DFT results

monoclinic Cu2Sc2Ge4O13 in P2_1/m, #11 / HSE06 / highest Cu on-site moment magnitude within atom-centered spheres: 0.76 μ_B
monoclinic Pb4MnSn11Te16 in Cm, #8 / r²SCAN+rVV10 / shear modulus G: 23 GPa / Young's modulus: 56 GPa
V4S6TeSe in P1 / r²SCAN+D3(BJ) / formation energy: -1.0 eV atom⁻¹
cubic Ba2PdAg in Fm-3m, #225 / r²SCAN / L* value: 75 / CIE a*: -1 / b* value: -2 / CIE 1976 a,b chroma: 3
Ir(111) on ZrO2(111) (baddeleyite structure) / r²SCAN+rVV10 (remark: this method failed a lab check: a work of adhesion's change between two substrates) / interfacial cleavage energy: 1.29 J/m2 / work of adhesion W_ad (at most 2γ_metal): 1.29 J/m2 / Young contact angle θ_Y: 124 degrees
β-HgS in F-43m, #216, +3% biaxial strain parallel to (001) / LDA+SOC / lowest optical-branch frequency at the BZ center (negative for an imaginary mode): 159.0 cm^-1
monoclinic VSbO2Br in P2_1/m, #11 / r²SCAN+U / VB1–VB2 splitting in the spin channel of the VBM: 0.01 eV
M-GdNbO4 / r²SCAN / net spin moment: 0.0 Bohr magnetons per atom